First-principles data

crystal & space group & theory & remark & result \\
\hline
In$_3$B$_2$Sb$_5$ & C2/m & r2SCAN meta-GGA & - & density of states N(E) averaged over approximately E$_F$ ± 0.2 eV 0.390 states/eV per atom \\
amorphous SiO$_2$-Al$_2$O$_3$-MgO (molar ratio 54.4:18.3:27.2) & - & r²SCAN+rVV10 & a learned potential made the glass & harmonic specific heat at 500 K 1.01 J/g·K; harmonic specific heat at 600 K 1.06 J/g·K \\